{"formula": "CsMgH₃", "sg": "R-3m", "case": "interstitial magnesium", "xc": "r²SCAN with HSE06 band edges", "remark": "further charges may be stable", "(+2/+1) thermodynamic transition level above the valence band edge [eV]": 2.65, "(+2/+1) thermodynamic transition level below the conduction band edge [eV]": 1.03, "(+1/0) thermodynamic transition level above the valence band edge [eV]": 3.06, "(+1/0) thermodynamic transition level below the conduction band edge [eV]": 0.62}
{"formula": "monoclinic Ga₂O₃", "case": "indium–oxygen complex (In_Ga–Oᵢ)", "xc": "r2SCAN meta-GGA", "binding energy of the complex (energy cost of separating the pair) for In_Ga⁰ + Oᵢ⁺¹ → (In_Ga–Oᵢ)⁺¹ [eV]": -0.03, "binding energy of the complex (energy cost of separating the pair) for In_Ga⁰ + Oᵢ⁰ → (In_Ga–Oᵢ)⁰ [eV]": 0.00, "binding energy of the complex (energy cost of separating the pair) for In_Ga⁰ + Oᵢ⁻² → (In_Ga–Oᵢ)⁻² [eV]": 0.39}
{"formula": "MgZrIn", "sg": "P4/nmm", "xc": "DFT (PBEsol)", "volume [Å³ per atom]": 22.0}
{"formula": "CaPdO2", "sg": "C2/m", "case": "temperature: 300", "xc": "Boltzmann equation in PET-MAD, on a structure that the potential relaxed and DFT didn't", "mean phonon thermal conductivity κph at 300 K from the Peierls-Boltzmann equation with a learned interatomic potential [W/m·K]": 22.09, "κph at 300 K along the most thermally conductive direction, from the BTE using a machine learning potential (MLP) [W/m·K]": 37.26, "phonon thermal conductivity κph in the direction where it is lowest, from the Boltzmann equation with an ML potential at 300 K [W/m·K]": 10.25, "lattice thermal conductivity anisotropy ratio κ_max/κ_min at 300 K (BTE, machine-learned potential)": 3.63, "average lattice thermal conductivity without isotope scattering at 300 K from the Boltzmann transport equation with a machine-learned interatomic potential [W/m·K]": 22.89, "MLIP-BTE average phonon linewidth normalized by frequency at 300 K [%]": 1.29}
{"formula": "ordered Sc₀.₂₅In₀.₂₅Al₀.₅N", "sg": "C2/m", "xc": "DFT (PBEsol)", "computed bandgap [eV]": 1.91}
{"formula": "Hg₂(AsO₄)F", "sg": "C2/c", "case": "substitutional silicon impurity at the arsenic site, at the chemical potentials of the host's decomposition phases", "xc": "r²SCAN with HSE06 band edges", "remark": "further charges may be stable", "formation energy with the Fermi level at midgap [eV]": 2.24}
{"formula": "La₂Rh", "sg": "Fm-3m", "xc": "PET-OMat-S (machine-learned potential)", "frequency of the lowest Γ-point optical mode (negative values denote imaginary frequencies) [cm⁻¹]": 77.05}
{"formula": "Ce₄ThN₅", "sg": "I4/m", "xc": "r2SCAN meta-GGA", "shortest Th–N bond length [Å]": 2.53, "shortest Ce–N bond length [Å]": 2.54}